Calculated properties

When Sr5Ga2Sb (No. 140) is calculated with r2SCAN meta-GGA, the electrons outside the atoms per formula unit is 0.17.
We ran r2SCAN meta-GGA on Mg14ZrAl (P-6m2) and found that its electrons outside the atoms per formula unit is 0.25.
We ran r2SCAN meta-GGA on Ca3Pb (No. 221) and found that its electrons outside the atoms per formula unit is 0.90.
When Zr7Bi (No. 225) is calculated with r2SCAN meta-GGA, the electrons outside the atoms per formula unit is 0.03.
We ran r2SCAN+rVV10 on Ba4PdCu (No. 10) and found that its electrons outside the atoms per formula unit is 0.05.
When Sr4PSe2 (No. 63) is calculated with r2SCAN+rVV10, the electrons outside the atoms per formula unit is 0.29.
When K4Al3Si3O12 (No. 218) is calculated with r2SCAN meta-GGA, the electrons outside the atoms per formula unit is 0.49.
We ran r2SCAN+rVV10 on Ba2Ni3 (P-3m1) and found that its electrons outside the atoms per formula unit is 0.12.
When VBeH (No. 63) is calculated with r2SCAN meta-GGA, the electrons outside the atoms per formula unit is 0.89.
We ran r2SCAN+rVV10 on Ca9Sb3N2 (P-3m1) and found that its electrons outside the atoms per formula unit is 0.93.
When Zr (zirconium) (No. 194) is calculated with r2SCAN meta-GGA, the electrons outside the atoms per formula unit is 0.02.